Computed values

| crystal | symmetry | system | method | RPBE equilibrium volume [Å³/atom] | ΔEf (RPBE) [eV atom⁻¹] |
|---|---|---|---|---|---|
| GaTi2Zr2C3 | No. 194 | compare: mixture | RPBE | 13.91 | -0.759 |